Simulation summary

We ran r2SCAN meta-GGA on UB12 (uranium dodecaboride) [No. 225] and found that its cell volume V (Z = 4) is 411.8 Å³.

When TiMg [No. 221] is calculated with DFT-LDA, the unit-cell volume is 35.43 Å³ and the number of atoms in the cell is 2.

When BiSb2 [No. 164] is calculated with r2SCAN+rVV10, the volume of the conventional unit cell (Z = 4) is 388.4 Å³.

We ran DFT (PBE) on Li5Co2Cr3O10 [No. 2] and found that its unit cell volume (Z = 1) is 171.8 Å³.

When TiN (titanium nitride) is calculated with WC, the cell volume (Z = 4) is 75.27 Å³ and the volume per atom is 9.409 Å³.

We ran PET-OMat-S (machine-learned potential) on MgVPCl [P4/mmm] and found that its unit cell volume is 71.31 Å³ and its number of atoms in the cell is 4.

We ran r2SCAN meta-GGA on KAuCd4As2 [No. 166] and found that its volume of the unit cell (hexagonal axes) is 630.0 Å³ and its number of formula units Z is 3.

We ran r2SCAN meta-GGA on Zn4Se3S [No. 121] and found that its volume of the conventional unit cell is 350.4 Å³, its number of formula units Z is 2 and its volume per atom is 21.90 Å³.